1. IrAs3 (Im-3), O on As's site, in the growth that favours it most: r2SCAN with HSE06 band edges formation energy at the VBM for charge state +1 2.86 eV, formation energy at the VBM for charge state 0 2.40 eV, formation energy at the VBM for charge state -1 2.41 eV, formation energy at the VBM for charge state -2 3.30 eV, formation energy at the VBM for charge state -3 4.38 eV
2. Mg2HgZnS4 (I-42m, no. 121), samarium on the mercury site (Sm_Hg), at the chemical potential limit most favorable to the defect: r2SCAN with HSE06 band edges formation energy at the VBM for charge state +1 -0.37 eV, formation energy at the VBM for charge state 0 2.39 eV, formation energy at the VBM for charge state -1 5.27 eV
3. ilmenite-type zinc metastannate, cerium on the zinc site (Ce_Zn), at the chemical potential limit most favorable to the defect: r2SCAN with HSE06 band edges (remark: further charges may be stable) formation energy at the VBM for charge state +2 -4.69 eV
4. CaTa2O(P4O13)(P2O7) (C2/m), Ca vacancy, in the growth that favours it most: r2SCAN with HSE06 band edges (remark: further charges may be stable) formation energy at the VBM for charge state +4 0.39 eV, formation energy at the VBM for charge state +3 0.54 eV, formation energy at the VBM for charge state +1 3.20 eV, formation energy at the VBM for charge state 0 4.68 eV, formation energy at the VBM for charge state -1 5.79 eV, formation energy at the VBM for charge state -2 8.52 eV
5. Hf3O3N2 (Cm, no. 8), sulfur on the nitrogen site (S_N), Wyckoff 2a (0.82, 0, 0.06), at the chemical potential limit that most favors the defect: r2SCAN with HSE06 band edges formation energy at the VBM for charge state 0 2.77 eV, formation energy at the VBM for charge state -1 6.72 eV, formation energy at the VBM for charge state -2 10.91 eV, formation energy at the VBM for charge state -3 15.45 eV
6. KGeH3 (potassium germyl) (P21/m, no. 11), native potassium interstitial (K_i), in equilibrium with the competing phases the host would decompose into: r2SCAN with HSE06 band edges formation energy at the VBM for charge state +1 -0.59 eV, formation energy at the VBM for charge state 0 2.34 eV, formation energy at the VBM for charge state -1 5.75 eV
7. Sr2HfO4 (I41/acd, no. 142), vacancy on the oxygen sublattice (V_O), defect on 16d at 0, 0.25, 0.29, under the growth conditions where it forms most easily: r2SCAN with HSE06 band edges (remark: further charges may be stable; The perfect crystal gains by a distortion that a defect or a carrier set off in another calculation, so it is probably unstable at 0 K, and these numbers are for the undistorted form) formation energy at the VBM for charge state +2 -6.84 eV, formation energy at the VBM for charge state +1 -3.60 eV, formation energy at the VBM for charge state 0 0.58 eV
8. pirquitasite (silver zinc tin sulfide) (I-4, no. 82), interstitial hydrogen (H_i), at the chemical potential limit most favorable to the defect: r2SCAN with HSE06 band edges formation energy at the VBM for charge state +1 0.39 eV, formation energy at the VBM for charge state -1 3.37 eV